Computed values

AlInGa2O6 [P-3m1] by PBE → conventional cell volume 110.6 Å³, number of formula units Z 1
CaLaMgTaO₆ [P1̄] by r2SCAN → conventional cell volume 247.0 Å³, number of atoms in the cell 20
Be₄Se₃S [Amm2] by B1WC → conventional cell volume 269.8 Å³, number of formula units Z 2
Ru₄C₂SSe [P6̄m2] by r2SCAN+SOC → conventional cell volume 103.1 Å³, number of formula units Z 1, volume per atom 12.88 Å³
HfMn₂B₂ [I4/mmm] by r2SCAN → conventional cell volume 109.1 Å³, number of atoms in the cell 10
Mg3Sb2 [P-3m1] by vdW-DF-C09 → conventional cell volume (5 atoms) 131.6 Å³
anti-ThCr2Si2-type Gd₂BiO₂ by LAK → conventional cell volume 217.8 Å³, number of atoms in the cell 10
Y₄Te₃SeS₃ [C2] by r2SCAN+SOC → conventional cell volume (Z = 2) 626.2 Å³
Pb₂ZrSnO₆ [Amm2] by PBE → conventional cell volume (Z = 2) 293.7 Å³, volume per atom 14.68 Å³
Lu₂(CN₂)₃ [C2/m] by r2SCAN → conventional cell volume 336.6 Å³, number of formula units Z 2
Pd₄Co₅ [I4/mmm] by PBEsol → conventional cell volume (Z = 2) 223.5 Å³
CdAgRhH6 [F-43m] by optB88-vdW → conventional cell volume (36 atoms) 335.4 Å³
Zr3NbO8 [R-3m] by revPBE → conventional cell volume (hexagonal axes, 36 atoms) 403.5 Å³, volume per atom 11.21 Å³
chalcopyrite AgAlSe₂ by RPBE → conventional cell volume 420.3 Å³, number of formula units Z 4, volume per atom 26.27 Å³
FrAmPo₂ [R3̄m] by r2SCAN+rVV10 → conventional cell volume (hexagonal axes) 535.0 Å³, number of formula units Z 3
FePdNi [C2/m] by MACE-MPA-0 (machine-learned potential) → conventional cell volume (12 atoms) 155.9 Å³, volume per atom 12.99 Å³
MoNi₂Al [P4/mmm] by r2SCAN+SOC → conventional cell volume 49.07 Å³, number of formula units Z 1
Ca₃MgTe₄ [Cmmm] by HSEsol → conventional cell volume 480.0 Å³, number of formula units Z 2
CrB₂ [P6₃/mmc] by PBEsol → conventional cell volume 91.96 Å³, number of atoms in the cell 12
CaTiPb₂O₆ [P4mm] by r2SCAN → conventional cell volume 141.0 Å³, number of formula units Z 1
TiAg₂ [P4/nmm] by PET-OMat-S (machine-learned potential) → conventional cell volume 105.6 Å³, number of formula units Z 2, volume per atom 17.60 Å³
PdNiCuSi [I4̄m2] by PBEsol → conventional cell volume (Z = 2) 95.31 Å³
NaHgOsO₄ [Cmcm] by r2SCAN+rVV10 → conventional cell volume 532.0 Å³, number of formula units Z 4, volume per atom 19.00 Å³
ZrVO₄ [P2/c] by r2SCAN+rVV10 → conventional cell volume (Z = 2) 124.0 Å³
Ti₄AlN₂S [P6̄m2] by PBEsol → conventional cell volume 98.88 Å³, number of formula units Z 1
AgCuIn₂ [P3̄m1] by PET-OMat-S (machine-learned potential) → conventional cell volume (Z = 1) 86.29 Å³
Ni₆Zn₅Al [P2/m] by r2SCAN → conventional cell volume 139.1 Å³, number of atoms in the cell 12
Rb₄SiS₄ [P4₂/nmc] by r2SCAN+rVV10 → conventional cell volume (Z = 2) 557.5 Å³
Ni₅GaSi [P4/mmm] by TM → conventional cell volume (Z = 1) 80.15 Å³
9R-ZnS by Stillinger-Weber (force field) → conventional cell volume (hexagonal axes) 355.6 Å³, number of formula units Z 9, volume per atom 19.75 Å³
Al₃P₂As [P3m1] by PBEsol+D3 → conventional cell volume 126.0 Å³, number of formula units Z 1, volume per atom 21.00 Å³
AuCu3-type YIn3 [Pm-3m] by vdW-DF-C09 → conventional cell volume (4 atoms) 96.17 Å³, volume per atom 24.04 Å³